DFT results

Within DFT-HSE06, SrAl2O(BO3)2 (space group R32) is found to have a total spin moment of 0.00 μB per formula unit. Within DFT-PBEsol, Rh2FeCr (space group No. 139) (remark: doubtful; other calculations of this phase find no net moment) is found to have a total magnetic moment per formula unit of 0.98 μB. Within DFT-r2SCAN, USr2BaN4 (space group No. 42) is found to have a net moment m per formula unit of 0.00 μ_B. In2Ga7Te9 (space group C2/m) was studied in r2SCAN+rVV10, where its magnetic moment equals 0.00 μB per formula unit. Within DFT-r2SCAN, La2Ru (space group Pnma) is found to have a total spin moment of 0.00 μB per formula unit. Within r2SCAN+U, Li2NiFeO4 (space group P2/m) (remark: the magnetic order is undecided) is found to have a net magnetic moment of 6.0 μB/formula unit. Al2Ir8MgSc3Cs2Ge2 (space group No. 139) was studied in r2SCAN+rVV10, where its net moment m per formula unit equals 0.00 μ_B. FeYS3 (space group No. 221) was studied in DFT-PBEsol (remark: another spin order may be lower), where its magnetic moment per formula unit equals 2.59 μB. Within rev-vdW-DF2, Mn2TiSe6 (space group No. 164) is found to have a total magnetic moment of 5.51 μB per formula unit. Within DFT-HSE06, KNaCu2Se2 (space group P-3m1) is found to have a magnetic moment per formula unit of 0.00 μB. Within DFT-r2SCAN, Hf3CoSe6 (space group No. 148) is found to have a net magnetic moment of 0.00 μB per formula unit. CuAgBa3O5 (space group No. 15) was studied in DFT-r2SCAN, where its magnetic moment per formula unit equals 0.00 μB.